DFT results

Calculations on Ni3Pt3Co4 (P3m1, trigonal) with DFT-HSE06 (remark: doubtful: the cell isn't fully relaxed; another spin order may be lower) yield a net moment of 12.40 μB/formula unit.
Calculations on VCrCl4 (C2/c, monoclinic) with PBE+U yield a net moment of 0.00 μB/formula unit.
Calculations on Ti2CrSiC4 (P3m1, trigonal) with r2SCAN+SOC (remark: another spin order may be lower) yield a net moment of 2.00 μB/formula unit.
With r2SCAN+rVV10, we obtain for Ga2SiTe5 (Pmmn) a net moment of 0.00 μB/formula unit.
Calculations on PbGe2Te4 (R-3m, rhombohedral) with rev-vdW-DF2 yield a net moment of 0.00 μB/formula unit.
With DFT-r2SCAN, we obtain for RuTaGe (Pnma, orthorhombic) a net moment of 0.00 μB/formula unit.
Calculations on TaFeCaSrO6 (F-43m, cubic) with DFT-PBEsol (remark: another spin order may be lower) yield a net moment of 4.52 μB/formula unit.
Calculations on CsSbSe2 (R-3m, rhombohedral) with r2SCAN+rVV10 yield a net moment of 0.00 μB/formula unit.
Calculations on Ba3EuO3Cl3 (R3) with DFT-r2SCAN (remark: the magnetic order is undecided) yield a net moment of 6.0 μB/formula unit.
Calculations on MoTiFeSe4 (Cm, monoclinic) with DFT-r2SCAN (remark: the magnetic order is undecided) yield a net moment of 0.00 μB/formula unit.
With DFT-r2SCAN, we obtain for Sn5Ge4 (C2/m) a net moment of 0.00 μB/formula unit.
With DFT-r2SCAN, we obtain for Sn5Pb2O14 (P42/mnm, tetragonal) a net moment of 0.00 μB/formula unit.
Calculations on Cs6BrCl (Fm-3m, cubic) with r2SCAN+rVV10 yield a net moment of 0.00 μB/formula unit.
With DFT-PBE, we obtain for CrNdGe3 (P63/mmc, hexagonal) (remark: 4f moments left out) a net moment of 1.40 μB/formula unit.
With r2SCAN+rVV10, we obtain for GaAsO3 (P6322, hexagonal) a net moment of 0.00 μB/formula unit.
With DFT-PBEsol, we obtain for rutile vanadium dioxide a net moment of 1.00 μB/formula unit.
With DFT-r2SCAN, we obtain for Hf2NbAl (P4/mmm) a net moment of 0.00 μB/formula unit.
With r2SCAN+U+rVV10, we obtain for VK2Br6 (C2/m, monoclinic) a net moment of 1.00 μB/formula unit.
Calculations on Ti4CN3 (I4/mmm, tetragonal) with DFT-r2SCAN yield a net moment of 0.00 μB/formula unit.
With r2SCAN+rVV10, we obtain for YIr2In7 (I4/mmm) a net moment of 0.00 μB/formula unit.
Calculations on HfOSe (P213) with r2SCAN+rVV10 yield a net moment of 0.00 μB/formula unit.
Calculations on GaHoBa2Se5 (Cmc21, orthorhombic) with DFT-HSE06 (remark: 4f moments left out) yield a net moment of 0.00 μB/formula unit.
Calculations on NaMnCl3 (sodium manganese trichloride) (R-3, rhombohedral) with r2SCAN+U (remark: the magnetic order is undecided) yield a net moment of 0.00 μB/formula unit.
Calculations on Dy2CF2 (R-3m, rhombohedral) with r2SCAN+rVV10 (remark: 4f moments left out) yield a net moment of 0.00 μB/formula unit.
Calculations on Rb10O3Br4 (I4/mmm, tetragonal) with r2SCAN+rVV10 yield a net moment of 0.00 μB/formula unit.
Calculations on SiCNF3 (R3m, rhombohedral) with r2SCAN+D4 yield a net moment of 0.00 μB/formula unit.
Calculations on CdAg2Mg (Fm-3m, cubic) with DFT-PBE yield a net moment of 0.00 μB/formula unit.
With MS2, we obtain for UB2 (P6/mmm) a net moment of 0.00 μB/formula unit.
Calculations on NaTaCl6 (P312) with r2SCAN+rVV10 yield a net moment of 0.00 μB/formula unit.
Calculations on Ba2Ag6As5 (I4/mmm) with DFT-r2SCAN yield a net moment of 0.00 μB/formula unit.
Calculations on VAs2 (C2/m) with DFT-r2SCAN yield a net moment of 0.00 μB/formula unit.
With DFT-r2SCAN, we obtain for MnCuRbSe2 (I-4m2, tetragonal) a net moment of 0.00 μB/formula unit.